## ZrPdZn₂ (F-43m, No. 216)
DFT-r2SCAN results
Zr 4d projected DOS at the Fermi level (states/eV per Zr atom): 0.98
Pd 4d projected DOS at the Fermi level (states/eV per Pd atom): 0.14
Zn 3d projected DOS at the Fermi level (states/eV per Zn atom): 0.013

## ScTiNb (P4/nmm, No. 129)
DFT-r2SCAN results
Sc 3d projected DOS at the Fermi level (states/eV per Sc atom): 0.62
Ti 3d projected DOS at the Fermi level (states/eV per Ti atom): 0.94
Nb 4d projected DOS at the Fermi level (states/eV per Nb atom): 0.64

## LaPd₆In (P4/mmm, No. 123)
DFT-r2SCAN results
La 5d projected DOS at the Fermi level (states/eV per La atom): 0.29
La 4f projected DOS at the Fermi level (states/eV per La atom): 0.022
Pd 4d projected DOS at the Fermi level (states/eV per Pd atom): 0.31
In 5s projected DOS at the Fermi level (states/eV per In atom): 0.11
In 5p projected DOS at the Fermi level (states/eV per In atom): 0.097

## ScRhCuGa (F-43m, No. 216)
DFT-r2SCAN results
Sc 3d projected DOS at the Fermi level (states/eV per Sc atom): 0.60
Rh 4d projected DOS at the Fermi level (states/eV per Rh atom): 0.58
Cu 3d projected DOS at the Fermi level (states/eV per Cu atom): 0.15
Ga 4s projected DOS at the Fermi level (states/eV per Ga atom): 0.053
Ga 4p projected DOS at the Fermi level (states/eV per Ga atom): 0.51

## LaAg3 (Cmcm)
DFT-r2SCAN results
La 5d projected DOS at the Fermi level (states/eV per La atom): 1.02
La 4f projected DOS at the Fermi level (states/eV per La atom): 0.13
Ag 4d projected DOS at the Fermi level (states/eV per Ag atom): 0.033

## Y₈IrGa₂ (C2/m, No. 12)
DFT-r2SCAN results
Y 4d projected DOS at the Fermi level (states/eV per Y atom): 0.70
Ir 5d projected DOS at the Fermi level (states/eV per Ir atom): 0.19
Ga 4s projected DOS at the Fermi level (states/eV per Ga atom): 0.010
Ga 4p projected DOS at the Fermi level (states/eV per Ga atom): 0.27

## MgPt6Zn8 (R-3)
DFT-r2SCAN results
Pt 5d projected DOS at the Fermi level (states/eV per Pt atom): 0.23
Zn 3d projected DOS at the Fermi level (states/eV per Zn atom): 0.011

## V2CoPd (P4/mmm)
DFT-r2SCAN results
V 3d projected DOS at the Fermi level (states/eV per V atom): 1.15
Co 3d projected DOS at the Fermi level (states/eV per Co atom): 0.45
Pd 4d projected DOS at the Fermi level (states/eV per Pd atom): 0.23

## EuSn (Cmcm, No. 63)
DFT-r2SCAN results
Eu 5d projected DOS at the Fermi level (states/eV per Eu atom): 0.50
Eu 4f projected DOS at the Fermi level (states/eV per Eu atom): 0.61
Sn 5s projected DOS at the Fermi level (states/eV per Sn atom): 0.008
Sn 5p projected DOS at the Fermi level (states/eV per Sn atom): 0.21

## CaAg₆Ga₂ (P4/mmm, No. 123)
DFT-r2SCAN results
Ca 3d projected DOS at the Fermi level (states/eV per Ca atom): 0.38
Ag 4d projected DOS at the Fermi level (states/eV per Ag atom): 0.048
Ga 4s projected DOS at the Fermi level (states/eV per Ga atom): 0.061
Ga 4p projected DOS at the Fermi level (states/eV per Ga atom): 0.55

## La4NiGe2 (P21/m)
DFT-r2SCAN results
La 5d projected DOS at the Fermi level (states/eV per La atom): 0.56
La 4f projected DOS at the Fermi level (states/eV per La atom): 0.053
Ni 3d projected DOS at the Fermi level (states/eV per Ni atom): 0.19
Ge 4s projected DOS at the Fermi level (states/eV per Ge atom): 0.012
Ge 4p projected DOS at the Fermi level (states/eV per Ge atom): 0.11

## CaY₂CBi (P4/mmm, No. 123)
DFT-r2SCAN results
Ca 3d projected DOS at the Fermi level (states/eV per Ca atom): 0.29
Y 4d projected DOS at the Fermi level (states/eV per Y atom): 0.74
C 2p projected DOS at the Fermi level (states/eV per C atom): 0.082
Bi 6s projected DOS at the Fermi level (states/eV per Bi atom): 0.030
Bi 6p projected DOS at the Fermi level (states/eV per Bi atom): 0.050

## CrMn₆Co₅ (Cmmm, No. 65)
DFT-r2SCAN results
Cr 3d projected DOS at the Fermi level (states/eV per Cr atom): 0.13
Mn 3d projected DOS at the Fermi level (states/eV per Mn atom): 0.49
Co 3d projected DOS at the Fermi level (states/eV per Co atom): 0.64

## Ti4MoGe3 (I4/mcm)
DFT-r2SCAN results
Ti 3d projected DOS at the Fermi level (states/eV per Ti atom): 0.75
Mo 4d projected DOS at the Fermi level (states/eV per Mo atom): 0.58
Ge 4s projected DOS at the Fermi level (states/eV per Ge atom): 0.007
Ge 4p projected DOS at the Fermi level (states/eV per Ge atom): 0.073

## CaYGaGe (Amm2, No. 38)
DFT-r2SCAN results
Ca 3d projected DOS at the Fermi level (states/eV per Ca atom): 0.46
Y 4d projected DOS at the Fermi level (states/eV per Y atom): 0.92
Ga 4s projected DOS at the Fermi level (states/eV per Ga atom): 0.018
Ga 4p projected DOS at the Fermi level (states/eV per Ga atom): 0.37
Ge 4s projected DOS at the Fermi level (states/eV per Ge atom): 0.014
Ge 4p projected DOS at the Fermi level (states/eV per Ge atom): 0.13

## Y₄MgAu₅ (P4/mmm, No. 123)
DFT-r2SCAN results
Y 4d projected DOS at the Fermi level (states/eV per Y atom): 0.67
Au 5d projected DOS at the Fermi level (states/eV per Au atom): 0.075